DFT results

Compound	Symmetry	System	Theory	Remark	Result
Yb$_{2}$O$_{2}$Se (ytterbium oxide selenide)	P$\bar{3}$m1	(0001) face, O termination above Yb	DFT (r2SCAN)	-	surface formation energy 1.11 J/m^2
CsK$_{2}$As	Fm$\bar{3}$m	-	DFT (r2SCAN)	-	crystal density 3.36 g/cm³; ΔE vs. competing phases 10 meV atom⁻¹; atomisation energy per atom 1.76 eV per atom
AgZn$_{2}$AlTe$_{4}$	I$\bar{4}$2m	under 1.5 GPa pressure	r²SCAN+rVV10	-	calculated E$_{g}$ (direct) 1.733 eV
Ca$_{3}$Cu$_{2}$O$_{4}$I$_{2}$	I4/mmm	-	r²SCAN+rVV10	-	nearest-neighbour bond length d(Cu–O) 1.94 angstrom; nearest-neighbour bond length d(Ca–O) 2.45 angstrom; nearest-neighbour bond length d(Ca–I) 3.22 angstrom
AlN (aluminium nitride)	-	defect pair of S on the N site and Ge on the Al site	DFT (r2SCAN)	-	ΔE relative to the closest pair (lowest found, q = +2, d = 3.08 Å) -0.06 eV; ΔE relative to the closest pair (lowest found, q = +2, d = 3.64 Å) -0.19 eV; ΔE relative to the closest pair (lowest found, q = +2, d = 4.37 Å) -0.25 eV
ScTaPt$_{4}$	C2/m	-	DFT (r2SCAN)	-	partial DOS of Sc 3d states at E$_{F}$ per eV and Sc atom 0.49; partial DOS of Ta 5d states at E$_{F}$ per eV and Ta atom 1.02; partial DOS of Pt 5d states at E$_{F}$ per eV and Pt atom 0.25
Mg8TiHg7	I4/mmm	-	DFT (r2SCAN)	-	bulk modulus B 57 GPa
Nb$_{3}$Se$_{2}$Te$_{4}$	P3m1	under 1 GPa pressure	rVV10	without LO-TO splitting	highest Γ-point phonon frequency 264 cm⁻¹
Li2Nb3N4	R-3m	-	DFT (r2SCAN)	-	atomic volume 9.9 A^3/atom
YSb on Si(001)	-	-	DFT (r2SCAN)	-	energy per unit interface area 0.780 J/m^2
RbTlAl2Cl8	R-3	-	r²SCAN+rVV10	-	formation energy from the elements -1.90 eV per atom
C$_{4}$H$_{6}$CaN$_{6}$O$_{8}$P$_{2}$	P2$_{1}$/c	-	r²SCAN+rVV10	-	elastic constant C$_{46}$ 5.2 GPa
CuMn(PO$_{4}$)$_{2}$	P2$_{1}$/m	300 K	r²SCAN+U	-	median mean free path (MFP) of heat-conducting phonons 9.0 nm; median speed of heat-carrying phonons 2.6 km s⁻¹; median relaxation time of heat-carrying phonons 3.1 ps
ReB$_{2}$(11$\bar{2}$0)/Sr(111) interface	-	-	r²SCAN+rVV10	-	separation work 2.67 J/m^2; work of adhesion (limited to the metal's work of cohesion) 0.86 J/m^2; angle of contact 0 degrees; interfacial separation 2.24 angstrom
Ba5Pd2In	I4/mcm	-	DFT (r2SCAN)	-	elastic constant C$_{11}$ 32.2 GPa; elastic constant C$_{12}$ 23.4 GPa; elastic constant C$_{13}$ 15.5 GPa; elastic constant C$_{33}$ 35.8 GPa; elastic constant C$_{44}$ 12.7 GPa; elastic constant C$_{66}$ 10.4 GPa
BaZn$_{2}$P$_{2}$(001) surface	I4/mmm	half a layer of Ba termination above P, from the bulk band edges	hybrid DFT (HSE06)	The ionisation energy lies outside the usual range, so it may be wrong	E$_{vac}$ − E$_{CBM}$ 0.81 eV
NaGdBr$_{4}$	P$\bar{1}$	-	r²SCAN+rVV10	-	Curie–Weiss temperature 0.37 K
Ca3Au8Sn	R3m	119Sn Mössbauer spectrum	DFT (r2SCAN)	-	Sn Mössbauer isomer shift with respect to CaSnO$_{3}$ or SnO$_{2}$ 2.57 mm/s; QS(Sn) -0.08 mm/s; tin electric field gradient (V$_{zz}$) 1.00 ×10²¹ V/m²; Sn-site field-gradient asymmetry parameter 0.00
Sr4Pt2Ga3	C2/m	-	DFT (r2SCAN)	-	DOS at E$_{F}$ with SOC 0.39 per eV per atom
Mg$_{3}$Cd$_{3}$In(11$\bar{2}$0) surface	R3	-	DFT (r2SCAN)	-	surface formation energy 0.61 J/m^2
ScRh3 on BeTe(001)	-	-	r²SCAN with HSE06 band edges	this method failed its lab check	Φ$_{Bn}$ 1.95 eV; Φ$_{Bp}$ 0.46 eV
Ta$_{2}$Fe$_{3}$Ge	P6$_{3}$/mmc	-	DFT (r2SCAN)	-	bulk modulus B 191 GPa
Mg$_{2}$Zn$_{2}$InNS$_{4}$	Pca2$_{1}$	-	DFT (r2SCAN)	-	ΔE vs. competing phases 49 meV atom⁻¹; atomisation energy per atom 3.57 eV per atom
NiAuTe	C2/m	spin-restricted	r²SCAN+rVV10	-	atomic volume 18.0 A^3/atom